compound & symmetry & functional & volume of the unit cell [Å³] & number of formula units Z \\
\hline
Li10Ti3Si2O15 & Cc & r2SCAN & 1262 & 4 \\